TiTaO4 [Cmmm]; PBE; unit cell volume 137.3 Å³; number of atoms in the cell 12
YTaO4 [P-4m2]; PBE; unit cell volume (6 atoms) 69.45 Å³
LiLuTe2 [R-3m]; r²SCAN; cell volume (hexagonal axes) 334.8 Å³; number of atoms in the cell 12; volume per atom 27.90 Å³
Ag3MnF6 [P21/c]; r2SCAN+U; volume of the unit cell (20 atoms) 276.8 Å³; volume per atom 13.84 Å³
Ba4Sb3Te5F7 [P3m1]; r2SCAN+rVV10; unit cell volume (Z = 1) 493.4 Å³; volume per atom 25.97 Å³
Ba2AlTaO6 [Fm-3m]; SevenNet-l3i5 (machine-learned potential); unit cell volume 522.9 Å³; number of atoms in the cell 40
Hf2ZrSnO8 [I-42m]; r²SCAN; unit cell volume 270.7 Å³; number of formula units Z 2; volume per atom 11.28 Å³
monoclinic CuMnO2; vdW-DF2; cell volume V 101.0 Å³; number of atoms in the cell 8
AgZnH2 [P4/mmm]; r²SCAN; cell volume (Z = 1) 46.08 Å³
Ge3SiO8 [C2/m]; SevenNet-l3i5+D3(BJ) (machine-learned potential); conventional cell volume 218.1 Å³; number of formula units Z 2
Cd3Zn3S2Se4 [P3m1]; MS-B86bl; unit cell volume (Z = 1) 301.6 Å³
HfZr2Ga [Fm-3m]; PBE; cell volume 328.7 Å³; number of formula units Z 4; volume per atom 20.54 Å³
Pt2InZn [Pmmm]; PET-OMAD-S (machine-learned potential); volume of the unit cell 62.52 Å³; number of atoms in the cell 4
NiCr2ZrO6 [P2/c]; r2SCAN+U+rVV10; unit cell volume 797.6 Å³; number of atoms in the cell 80
thortveitite-type In2Si2O7; HSE06; unit cell volume (22 atoms) 263.6 Å³
wurtzite GaN [P63mc]; vdW-DF3-opt1; unit cell volume 45.85 Å³; number of atoms in the cell 4